Computed values

r2SCAN+rVV10 gives monoclinic C16H14CaN2O4 (C2/c) a bulk-to-shear modulus ratio of 2.90, a longitudinal wave velocity of 4.05 km s⁻¹, a vt of 1.97 km s⁻¹, an average elastic wave velocity vm of 2.21 km s⁻¹, a Debye temperature of 310 K and an amorphous limit of the lattice thermal conductivity of 0.99 W/mK. DFT-r2SCAN gives CaAg8Bi3 (P3m1) (remark: metallic, and in good metals electrons carry most of the heat) a bulk-to-shear modulus ratio of 4.18, a longitudinal wave velocity of 3.13 km s⁻¹, a vt of 1.33 km s⁻¹, an average elastic wave velocity vm of 1.51 km s⁻¹, a Debye temperature of 161 K and an amorphous limit of the lattice thermal conductivity of 0.41 W/mK. DFT-r2SCAN predicts that ThOS (P4/nmm) has a bulk-to-shear modulus ratio of 2.10, a longitudinal wave velocity of 5.20 km s⁻¹, a vt of 2.80 km s⁻¹, an average elastic wave velocity vm of 3.13 km s⁻¹, a Debye temperature of 357 K and an amorphous limit of the lattice thermal conductivity of 0.88 W/mK. r2SCAN+rVV10 gives triclinic C22H24N2NiO8 (P-1) a bulk-to-shear modulus ratio of 2.21, a longitudinal wave velocity of 5.00 km s⁻¹, a vt of 2.66 km s⁻¹, an average elastic wave velocity vm of 2.97 km s⁻¹, a Debye temperature of 432 K and an amorphous limit of the lattice thermal conductivity of 1.4 W/mK. DFT-r2SCAN gives cubic SnGa12Y4 (Im-3m) (remark: metallic, and in good metals electrons carry most of the heat) a bulk-to-shear modulus ratio of 3.27, a longitudinal wave velocity of 4.01 km s⁻¹, a vt of 1.87 km s⁻¹, an average elastic wave velocity vm of 2.10 km s⁻¹, a Debye temperature of 231 K and an amorphous limit of the lattice thermal conductivity of 0.59 W/mK. DFT-r2SCAN gives tetragonal Al2Au2Ca (P4/nmm) (remark: metallic, and in good metals electrons carry most of the heat) a bulk-to-shear modulus ratio of 3.04, a longitudinal wave velocity of 4.00 km s⁻¹, a vt of 1.91 km s⁻¹, an average elastic wave velocity vm of 2.15 km s⁻¹, a Debye temperature of 235 K and an amorphous limit of the lattice thermal conductivity of 0.59 W/mK. DFT-r2SCAN gives apatite-type Ba10P6O24S a bulk-to-shear modulus ratio of 2.19, a longitudinal wave velocity of 4.75 km s⁻¹, a vt of 2.53 km s⁻¹, an average elastic wave velocity vm of 2.83 km s⁻¹, a Debye temperature of 327 K and an amorphous limit of the lattice thermal conductivity of 0.82 W/mK. DFT-r2SCAN gives Y2MgCo2 (Immm) (remark: metallic, and in good metals electrons carry most of the heat) a bulk-to-shear modulus ratio of 2.18, a longitudinal wave velocity of 4.43 km s⁻¹, a vt of 2.37 km s⁻¹, an average elastic wave velocity vm of 2.64 km s⁻¹, a Debye temperature of 289 K and an amorphous limit of the lattice thermal conductivity of 0.69 W/mK. DFT-r2SCAN gives trigonal IrGaYO6 (P-31c) a bulk-to-shear modulus ratio of 2.34, a longitudinal wave velocity of 6.13 km s⁻¹, a vt of 3.20 km s⁻¹, an average elastic wave velocity vm of 3.58 km s⁻¹, a Debye temperature of 464 K and an amorphous limit of the lattice thermal conductivity of 1.3 W/mK. r2SCAN+rVV10 gives monoclinic BaAsSe2 (C2) a bulk-to-shear modulus ratio of 2.97, a longitudinal wave velocity of 3.04 km s⁻¹, a vt of 1.46 km s⁻¹, an average elastic wave velocity vm of 1.65 km s⁻¹, a Debye temperature of 156 K and an amorphous limit of the lattice thermal conductivity of 0.34 W/mK. DFT-r2SCAN gives tetragonal PdRh2CaC (P4/mmm) (remark: metallic, and in good metals electrons carry most of the heat) a bulk-to-shear modulus ratio of 2.53, a longitudinal wave velocity of 5.61 km s⁻¹, a vt of 2.86 km s⁻¹, an average elastic wave velocity vm of 3.20 km s⁻¹, a Debye temperature of 391 K and an amorphous limit of the lattice thermal conductivity of 1.1 W/mK. DFT-r2SCAN gives monoclinic TaGaSrO5 (C2/c) a bulk-to-shear modulus ratio of 2.32, a longitudinal wave velocity of 5.42 km s⁻¹, a vt of 2.84 km s⁻¹, an average elastic wave velocity vm of 3.17 km s⁻¹, a Debye temperature of 396 K and an amorphous limit of the lattice thermal conductivity of 1.1 W/mK. DFT-r2SCAN predicts that monoclinic PdY6Se5 (C2/m) (remark: metallic, and in good metals electrons carry most of the heat) has a bulk-to-shear modulus ratio of 1.66, a longitudinal wave velocity of 4.69 km s⁻¹, a vt of 2.71 km s⁻¹, an average elastic wave velocity vm of 3.01 km s⁻¹, a Debye temperature of 310 K and an amorphous limit of the lattice thermal conductivity of 0.67 W/mK. DFT-r2SCAN gives HfTi3C2Sb2 (P3m1) (remark: metallic, and in good metals electrons carry most of the heat) a bulk-to-shear modulus ratio of 2.75, a longitudinal wave velocity of 5.26 km s⁻¹, a vt of 2.61 km s⁻¹, an average elastic wave velocity vm of 2.92 km s⁻¹, a Debye temperature of 349 K and an amorphous limit of the lattice thermal conductivity of 0.94 W/mK. DFT-r2SCAN gives orthorhombic MnTbSi (Pnma) (remark: metallic, and in good metals electrons carry most of the heat) a bulk-to-shear modulus ratio of 1.48, a longitudinal wave velocity of 4.80 km s⁻¹, a vt of 2.86 km s⁻¹, an average elastic wave velocity vm of 3.17 km s⁻¹, a Debye temperature of 352 K and an amorphous limit of the lattice thermal conductivity of 0.82 W/mK. r2SCAN+U gives tetragonal Mn9Zn3O16 (P-4m2) a bulk-to-shear modulus ratio of 2.57, a longitudinal wave velocity of 6.73 km s⁻¹, a vt of 3.41 km s⁻¹, an average elastic wave velocity vm of 3.82 km s⁻¹, a Debye temperature of 512 K and an amorphous limit of the lattice thermal conductivity of 1.5 W/mK. DFT-r2SCAN gives orthorhombic Cu4Hf3Si4 (Immm) (remark: metallic, and in good metals electrons carry most of the heat) a bulk-to-shear modulus ratio of 1.76, a longitudinal wave velocity of 5.54 km s⁻¹, a vt of 3.15 km s⁻¹, an average elastic wave velocity vm of 3.50 km s⁻¹, a Debye temperature of 427 K and an amorphous limit of the lattice thermal conductivity of 1.1 W/mK. r2SCAN+rVV10 gives trigonal Ba3As2 (P-3m1) a bulk-to-shear modulus ratio of 2.22, a longitudinal wave velocity of 3.30 km s⁻¹, a vt of 1.75 km s⁻¹, an average elastic wave velocity vm of 1.96 km s⁻¹, a Debye temperature of 174 K and an amorphous limit of the lattice thermal conductivity of 0.34 W/mK. DFT-r2SCAN predicts that orthorhombic InSiP3 (Pnma) has a bulk-to-shear modulus ratio of 1.62, a longitudinal wave velocity of 6.02 km s⁻¹, a vt of 3.51 km s⁻¹, an average elastic wave velocity vm of 3.89 km s⁻¹, a Debye temperature of 423 K and an amorphous limit of the lattice thermal conductivity of 0.97 W/mK. DFT-r2SCAN predicts that tetragonal NiCo2W (I4/mmm) (remark: metallic, and in good metals electrons carry most of the heat) has a bulk-to-shear modulus ratio of 1.77, a longitudinal wave velocity of 5.44 km s⁻¹, a vt of 3.09 km s⁻¹, an average elastic wave velocity vm of 3.43 km s⁻¹, a Debye temperature of 450 K and an amorphous limit of the lattice thermal conductivity of 1.3 W/mK. r2SCAN+rVV10 predicts that KAuS (Cmcm) has a bulk-to-shear modulus ratio of 2.11, a longitudinal wave velocity of 2.53 km s⁻¹, a vt of 1.36 km s⁻¹, an average elastic wave velocity vm of 1.52 km s⁻¹, a Debye temperature of 153 K and an amorphous limit of the lattice thermal conductivity of 0.33 W/mK. DFT-r2SCAN predicts that tetragonal Rh9Fe2Cr (P4/mmm) (remark: metallic, and in good metals electrons carry most of the heat) has a bulk-to-shear modulus ratio of 1.88, a longitudinal wave velocity of 6.08 km s⁻¹, a vt of 3.39 km s⁻¹, an average elastic wave velocity vm of 3.77 km s⁻¹, a Debye temperature of 472 K and an amorphous limit of the lattice thermal conductivity of 1.3 W/mK. DFT-r2SCAN predicts that CoPt5P (P4/mmm) (remark: metallic, and in good metals electrons carry most of the heat) has a bulk-to-shear modulus ratio of 2.84, a longitudinal wave velocity of 4.52 km s⁻¹, a vt of 2.21 km s⁻¹, an average elastic wave velocity vm of 2.48 km s⁻¹, a Debye temperature of 300 K and an amorphous limit of the lattice thermal conductivity of 0.82 W/mK. DFT-r2SCAN gives cubic Al10V (Fd-3m) (remark: metallic, and in good metals electrons carry most of the heat) a bulk-to-shear modulus ratio of 1.85, a longitudinal wave velocity of 7.56 km s⁻¹, a vt of 4.24 km s⁻¹, an average elastic wave velocity vm of 4.72 km s⁻¹, a Debye temperature of 549 K and an amorphous limit of the lattice thermal conductivity of 1.4 W/mK.